When H4Si in #15 is calculated with vdW-DF3-opt1, the unit cell volume is 233.7 Å³, the number of atoms in the cell is 20 and the volume per atom is 11.69 Å³.
When Ba3S in Cmme is calculated with HSEsol+SOC, the unit cell volume (16 atoms) is 689.1 Å³.
When F6PbZn in #148 is calculated with r²SCAN, the unit cell volume (hexagonal axes, Z = 3) is 331.9 Å³ and the volume per atom is 13.83 Å³.
We ran HSE06 on NbS in P-6m2 and found that its unit cell volume is 30.51 Å³ and its number of atoms in the cell is 2.